Calculated properties

crystal  symmetry  system  functional  remark  result
Sn  I4$_1$/amd  -  r2SCAN  elastically unstable  elastic constant (C11) 72.6 GPa; elastic constant (C12) 40.4 GPa; elastic constant (C13) 33.6 GPa; elastic constant (C33) 93.3 GPa; elastic constant (C44) -14.8 GPa; elastic constant (C66) 39.9 GPa
A-site-ordered perovskite Co$_2$LaBaO$_6$  P4/mmm  neutral Ba vacancy, barium chemical potential at its upper limit  r2SCAN+U  -  unrelaxed formation energy 9.43 eV; change of net moment 0.0 μB
orthorhombic SiSe2  Ibam  at 0.5 GPa  rev-vdW-DF2  -  lowest optical phonon at the zone centre (negative if imaginary) 60.28 cm⁻¹; mean lattice thermal conductivity at 300 K 4.994 W/(m K); mean lattice thermal conductivity at 300 K with a single isotope of each element 5.222 W/(m K)
CoSbTe  P2$_1$3  -  HSE06  -  calculated band gap 0.85 eV
URbCl$_4$  C2/c  -  r2SCAN+U  -  energy above hull 86 meV/atom; density 3.99 g/cm³
Zn$_4$MgS$_3$Te$_2$  R3m  B on the Zn site (site 4 of 4), doped with 6.25% boron  HSE06  -  calculated widest gap near the Fermi level 1.243 eV; calculated gap between filled and empty levels 0.000 eV
inverse perovskite Ba$_3$SiO(010)  -  half a layer of Ba termination above O, from the bulk band edges  HSE06  -  surface electron affinity 1.13 eV
Sr2CaO3  P-3m1  Sr vacancy  r2SCAN with HSE06 band edges  -  unpaired electrons (charge -1) 1; unpaired electrons (charge -2) 0.00
Ti2GeO6  Ibam  -  derived from HSE06, and from the study of self-trapping (r2SCAN, with the carrier's self-interaction removed), with any spin-orbit correction  -  calculated band gap, with any spin-orbit shift, less the depth of the self-trapped electron's level 4.12 eV
MgCa$_2$BaSi$_2$O$_8$(0001)  P-3  half a layer of BaO$_2$ termination above Si  r2SCAN  -  surface energy 1.07 J/m²
a-Si–Al–Hf–O–N (14.5 at.% Si, 11.2 at.% Al, 10.5 at.% Hf, 57.4 at.% O and 6.4 at.% N)  -  -  r2SCAN+rVV10  a learned potential made the glass  harmonic heat capacity (500 K) 0.574 J/(g K); harmonic heat capacity (600 K) 0.605 J/(g K)
CaCO3  P321  -  r2SCAN  -  powder d 0.65 pm/V; largest d with pump and harmonic polarised alike 0.94 pm/V; Miller ratio 0.154 pm/V
ordered Ba$_{0.25}$Sr$_{0.75}$S  Cmmm  -  r2SCAN+rVV10  -  shear modulus 32.9 GPa; Young's modulus 81.6 GPa; Poisson ratio 0.24; density 3.84 g/cm³; hydrostatic bulk modulus 52.1 GPa; universal anisotropy index 0.67
PbNa$_6$Br$_8$  Fm-3m  -  r2SCAN+rVV10  -  energy above hull 13 meV/atom; cohesive energy 3.09 eV/atom; density 3.92 g/cm³; formation energy with spin-orbit coupling -1.617 eV/atom
Al$_2$Ir$_2$MnTi$_2$Mg  P-4m2  -  r2SCAN  -  mean Bader charge (Mg) 1.56 e; mean Bader charge (Ti) 1.33 e; mean Bader charge (Mn) 0.17 e; mean Bader charge (Ir) -3.68 e; mean Bader charge (Al) 1.50 e
AlDy  Pm-3m  -  r2SCAN  -  elastic constant (C11) 87.2 GPa; elastic constant (C12) 59.1 GPa; elastic constant (C44) 73.8 GPa